Calculated properties

We ran r2SCAN on Ca on Ga's site next to Mg on Ga's site in β-Ga2O3 (C2/m) (remark: the host may rearrange around Ca_Ga–Mg_Ga(+1)) and found that its binding energy for Ca_Ga[+1] + Mg_Ga[0] ⇌ (Ca_Ga–Mg_Ga)[+1] (positive if bound) is 0.48 eV. When a carbon-for-oxygen substitution adjacent to a silicon-for-aluminum substitution (C_O–Si_Al) in corundum (Al₂O₃) is calculated with HSE06 (remark: the host may rearrange around C_O–Si_Al(+7); C_O–Si_Al(+7) may not be converged; C_O(+6) may not be converged), the binding energy for Fermi level at the valence band maximum (positive if bound) is -2.02 eV. When a fluorine-for-oxygen substitution adjacent to an indium-for-zinc substitution (F_O–In_Zn) in ZnO is calculated with PBE0, the binding energy for F_O[+1] + In_Zn[+1] ⇌ (F_O–In_Zn)[+2] (positive if bound) is -0.77 eV. When a scandium-for-hafnium substitution adjacent to an interstitial hydrogen atom (Sc_Hf–Hᵢ) in ordered Hf₀.₅Zr₀.₅O₂ (Pc) (atomically ordered alloy) is calculated with HSE06, the binding energy for Sc_Hf[0] + Hᵢ[+1] ⇌ (Sc_Hf–Hᵢ)[+1] (positive if bound) is 0.22 eV, the binding energy for Sc_Hf[-1] + Hᵢ[+1] ⇌ (Sc_Hf–Hᵢ)[0] (positive if bound) is 0.40 eV and the binding energy for Sc_Hf[-1] + Hᵢ[-1] ⇌ (Sc_Hf–Hᵢ)[-2] (positive if bound) is -0.01 eV.